Simulation summary

We ran r2SCAN+rVV10 on HfFe4Pd (space group F-43m) and found that its magnetic moment is 9.50 μB per formula unit.
When Fe2Ba3O6 (space group #167) is calculated with r2SCAN+U, the magnetic moment is 0.00 μB per formula unit.
We ran HSEsol on Ti2VO4 (space group Fdd2) and found that its magnetic moment is 1.00 μB per formula unit.
When bulk Janus 2H-molybdenum sulfide selenide is calculated with r2SCAN+D4, the magnetic moment is 0.00 μB per formula unit.